Task: estimate the r²SCAN result for hexagonal AlPd₂Ba (#194).
Answer: formation energy -0.7 eV/atom